Simulation summary

When FrReBr6 [C2/c] is calculated with r²SCAN+rVV10, the net spin moment is 0.2 μB per atom.
When Sc3CuZn2 [P4/mmm] is calculated with r2SCAN meta-GGA, the net spin moment is 0.0 μB per atom.